First-principles data

Zn$_4$S$_3$Se in R3m by DFT-PBEsol => volume of the unit cell (hexagonal axes) 479.3 Å³, number of atoms in the cell 24, volume per atom 19.97 Å³
Ba$_4$SbI$_2$Cl$_3$ in Cm by PBEsol0+SOC => cell volume V (20 atoms) 850.3 Å³
NbCuGe in P4/nmm by DFT (r2SCAN) => unit-cell volume (Z = 2) 88.32 Å³, volume per atom 14.72 Å³
In3NP2 in Imm2 by PBEsol+D3(BJ) => conventional cell volume 258.1 Å³, number of formula units Z 2
KNaPbP2 in P-4m2 by PET-MAD-S 1.6 (machine-learned potential) => volume of the conventional unit cell 161.1 Å³, number of atoms in the cell 5
BiIn$_6$SbTe$_4$ in C2/m by OFR2 => cell volume 693.5 Å³, number of formula units Z 2
In$_2$Ni$_4$Ir$_2$BC in I4/mmm by DFT (r2SCAN) => volume of the conventional unit cell (Z = 2) 250.3 Å³
IrUCsO$_6$ in Imma by DFT (r2SCAN) => cell volume V (Z = 4) 603.7 Å³
KFeP in P4/nmm by DFT (r2SCAN) => conventional cell volume (Z = 2) 161.7 Å³
Nb$_2$Si$_4$C$_3$Ge$_3$ in P3m1 by PET-OMAD-S (machine-learned potential) => conventional cell volume (12 atoms) 196.5 Å³
BaGaGe in P3m1 by DFT-PBEsol => unit cell volume (3 atoms) 80.73 Å³
In$_2$Sb$_3$GaTe$_9$ in Cm by rev-vdW-DF2 => unit cell volume 938.2 Å³, number of formula units Z 2
Zn$_2$CdMgSe$_4$ in Pm by DFT-PBEsol => unit cell volume 197.8 Å³, number of atoms in the cell 8, volume per atom 24.73 Å³
PbGeSiO$_6$ in P2 by MACE-MPA-0 (machine-learned potential) => cell volume V 160.0 Å³, number of atoms in the cell 9
FeLaS$_3$ in Pm$\bar{3}$m by SevenNet-0 (machine-learned potential) => unit-cell volume (5 atoms) 92.10 Å³, volume per atom 18.42 Å³
MnRbSe$_2$ in I$\bar{4}$m2 by r²SCAN+rVV10 => unit cell volume 221.4 Å³, number of atoms in the cell 8